DFT results

* Mg<sub>2</sub>CaI<sub>6</sub> (space group C2/m, monoclinic): r2SCAN+rVV10 unit cell volume 656.3 Å³, number of atoms in the cell 18, volume per atom 36.46 Å³
* AgAlC<sub>4</sub>N<sub>4</sub> (space group P-43m, cubic): PBEsol unit-cell volume 230.1 Å³, number of formula units Z 1, volume per atom 23.01 Å³
* Fe<sub>2</sub>CuGa (space group I4/mmm, tetragonal): r2SCAN volume of the unit cell (Z = 2) 97.52 Å³
* Ca<sub>2</sub>Cd<sub>2</sub>O<sub>3</sub>S (space group P4/mmm, tetragonal): PBE unit cell volume 129.1 Å³, number of formula units Z 1
* Co4NiCu2 (space group R3m): EAM (force field) cell volume V (hexagonal axes, Z = 3) 236.9 Å³
* SrP<sub>2</sub> (space group P2<sub>1</sub>/c, monoclinic): r2SCAN unit cell volume (Z = 6) 441.4 Å³, volume per atom 24.52 Å³
* NaTm(CO<sub>3</sub>)<sub>2</sub> (space group C2/c, monoclinic): r2SCAN volume of the unit cell (40 atoms) 472.4 Å³, volume per atom 11.81 Å³
* PbB<sub>2</sub>ZrS<sub>3</sub>O<sub>3</sub> (space group P1, triclinic): PBE0-1/3 conventional cell volume (10 atoms) 176.5 Å³